DFT results

compound & symmetry & case & method & remark & result \\
\hline
delta-Al$_3$Ni$_2$ & - & antimony substitutional on aluminum (6-fold site), 1/18 substitution & DFT (PBEsol) & - & density of electronic states g(E) within roughly 0.4 eV on either side of the Fermi level 0.267 states/eV per atom \\
B12 Cs2 H12 & Fm-3 & hole-type charge carriers & r²SCAN+SOC & The holes are so heavy that they may hop rather than move in bands, which the calculation assumes & Seebeck coefficient S at T = 300 K and doping concentration 1e+18 cm⁻³ 924 μV/K; Seebeck coefficient S at T = 300 K and doping concentration 1e+19 cm⁻³ 726 μV/K; Seebeck coefficient S at T = 300 K and doping concentration 1e+20 cm⁻³ 528 μV/K; Seebeck coefficient S at T = 300 K and doping concentration 1e+21 cm⁻³ 330 μV/K \\
crystalline TiZrC$_2$ electrode on HfO$_2$, with 4.5 O/nm² at the interface & - & - & r²SCAN with HSE06 band edges & a learned potential made the glass; doubtful & p-type barrier height 4.484 eV \\
FrCoO2 & Cmcm & - & hybrid DFT (HSE06) & - & computed band gap 3.8 eV \\
Al2 Ca2 Hf2 O9 & Pbcn & - & r²SCAN+SOC & - & r²SCAN bandgap including SOC 5.73 eV \\
(0001) Cu1 Ir1 Mg3 Pd1 Y3 surface & P-6 & terminated by Mg$_3$IrPd over Y$_3$Cu & DFT (r2SCAN) & - & work function 3.6 eV \\
Ni1 V1 & P4/mmm & - & optB86b-vdW & without LO-TO splitting & maximum zone-center phonon frequency (no LO-TO splitting) 281 1/cm \\
Co1 Cu1 Li2 O8 P2 & P2$_1$/m & - & r²SCAN+U & - & average partial charge on lithium by Bader partitioning 0.91 e; average partial charge on copper by Bader partitioning 1.31 e; average partial charge on cobalt by Bader partitioning 1.48 e; average partial charge on phosphorus by Bader partitioning 3.86 e; average partial charge on oxygen by Bader partitioning -1.54 e \\
P63/mmc Zr(10-10) on Pmn21 Cu3AsS4(110) & - & - & r²SCAN+rVV10 with HSE06 band edges & this method failed a lab check: a barrier's change between two metals on one substrate & n-type barrier height 0.378 eV; p-type barrier height 0.591 eV \\
F6 Pu1 Tl2 & P4$_2$/mnm & - & DFT (r2SCAN) & - & computed minimum direct band gap 1.56 eV; computed band gap including spin-orbit coupling 1.60 eV \\
C$_{14}$H$_8$AuFeN$_7$ & C2/m & - & r²SCAN+rVV10 & - & effective mass of electrons 7.60 m_e \\
Ag1 Pt1 Y1 & P-1 & - & DFT (r2SCAN) & - & orbital-resolved DOS at E$_F$ for Y 4d (eV⁻¹ per Y atom) 0.64; orbital-resolved DOS at E$_F$ for Pt 5d (eV⁻¹ per Pt atom) 0.13; orbital-resolved DOS at E$_F$ for Ag 4d (eV⁻¹ per Ag atom) 0.026 \\